First-principles data

With DFT-r2SCAN, we obtain for K2Cu2ThS4 (space group C2/m) (temperature: 300 K) a third-order force as a percentage of the second-order force for classical thermal displacements of 23, a Γ_4ph as a percentage of Γ_total for heat-carrying phonons of 17 and a 100 × κC/(κP + κC) of 9.
With DFT-r2SCAN, we obtain for YAuAl4 (space group Cmcm) a N(EF) with SOC of 0.27 per eV per atom.